Simulation summary

Task: estimate the r2SCAN meta-GGA result for BaMgIn2Sn (Imm2).
Answer: number of 5s electrons per tin atom in filled states 1.5, DOS-weighted average of E − E_F over occupied Sn 5s states -7.74 eV, number of 5p electrons per tin atom in filled states 3.4 and DOS-weighted average of E − E_F over occupied Sn 5p states -2.59 eV

Task: estimate the r2SCAN+U result for Ag3MnI2F6 (C2/m).
Answer: number of 4d electrons per silver atom in filled states 9.8, DOS-weighted average of E − E_F over occupied Ag 4d states -2.48 eV, number of 3d electrons per manganese atom in filled states 4.6, DOS-weighted average of E − E_F over occupied Mn 3d states -5.15 eV, number of 5p electrons per iodine atom in filled states 5.1 and DOS-weighted average of E − E_F over occupied I 5p states -2.19 eV

Task: estimate the r2SCAN meta-GGA result for GdPd2Si2 (I4/mmm).
Answer: number of 3p electrons per silicon atom in filled states 2.9 and DOS-weighted average of E − E_F over occupied Si 3p states -3.58 eV

Q: What does r2SCAN meta-GGA give for Cu2PtSn (Pmmn)?
A: The number of 5p electrons per tin atom in filled states is 3.0 and the DOS-weighted average of E − E_F over occupied Sn 5p states is -4.47 eV.

Task: estimate the r2SCAN+rVV10 result for Nd3Au3Bi4 (I-43d).
Answer: number of 5d electrons per neodymium atom in filled states 2.2, VBM-referenced center of mass of the occupied Nd 5d partial DOS -2.31 eV, number of 5d electrons per gold atom in filled states 9.6, VBM-referenced center of mass of the occupied Au 5d partial DOS -4.92 eV, number of 6s electrons per bismuth atom in filled states 1.7 and VBM-referenced center of mass of the occupied Bi 6s partial DOS -10.85 eV

Q: What does r2SCAN meta-GGA give for La6CoZn2 (P-62m)?
A: The number of 3d electrons per zinc atom in filled states is 9.9 and the DOS-weighted average of E − E_F over occupied Zn 3d states is -7.05 eV.

Task: estimate the r2SCAN meta-GGA result for SrCa3Cu (P21/m).
Answer: number of 3d electrons per copper atom in filled states 9.9 and DOS-weighted average of E − E_F over occupied Cu 3d states -3.09 eV

Q: What does r2SCAN meta-GGA give for HfZrMoNi (F-43m)?
A: The number of 3d electrons per nickel atom in filled states is 8.8 and the DOS-weighted average of E − E_F over occupied Ni 3d states is -2.15 eV.

Task: estimate the r2SCAN meta-GGA result for SrInSn4 (F-43m).
Answer: number of 5s electrons per indium atom in filled states 1.7, DOS-weighted average of E − E_F over occupied In 5s states -4.49 eV, number of 5p electrons per indium atom in filled states 1.5, DOS-weighted average of E − E_F over occupied In 5p states -3.07 eV, number of 5s electrons per tin atom in filled states 1.6 and DOS-weighted average of E − E_F over occupied Sn 5s states -6.83 eV

Task: estimate the r2SCAN meta-GGA result for La2Au3 (I4/mmm).
Answer: number of 5d electrons per lanthanum atom in filled states 2.3, DOS-weighted average of E − E_F over occupied La 5d states -2.72 eV, number of 4f electrons per lanthanum atom in filled states 0.2, DOS-weighted average of E − E_F over occupied La 4f states -2.61 eV, number of 5d electrons per gold atom in filled states 9.6 and DOS-weighted average of E − E_F over occupied Au 5d states -4.76 eV

Q: What does r2SCAN meta-GGA give for GeNb2O6 (C2/c)?
A: The number of 4s electrons per germanium atom in filled states is 1.6, the VBM-referenced center of mass of the occupied Ge 4s partial DOS is -4.26 eV, the number of 4p electrons per germanium atom in filled states is 1.1, the VBM-referenced center of mass of the occupied Ge 4p partial DOS is -3.23 eV, the number of 4d electrons per niobium atom in filled states is 2.5 and the VBM-referenced center of mass of the occupied Nb 4d partial DOS is -4.72 eV.

Q: What does r2SCAN meta-GGA give for Ti2Ni2Rh2GaAl (P-4m2)?
A: The number of 4s electrons per gallium atom in filled states is 1.2, the DOS-weighted average of E − E_F over occupied Ga 4s states is -7.69 eV, the number of 4p electrons per gallium atom in filled states is 2.6, the DOS-weighted average of E − E_F over occupied Ga 4p states is -3.78 eV, the number of 3p electrons per aluminum atom in filled states is 2.5 and the DOS-weighted average of E − E_F over occupied Al 3p states is -3.75 eV.